DFT results

r²SCAN run on Ca2Rh2Zn3 (space group C2/m) finished: intraband plasma frequency = 4.36 eV, v_F,rms = 5.79 ×10⁵ m/s, ρ_0 × λ = 15.5 ×10⁻¹⁶ Ω m², ω_p,min = 3.48 eV, Drude plasma energy (maximum over directions) = 5.06 eV, ρ × λ (best axis) = 12.6 ×10⁻¹⁶ Ω m²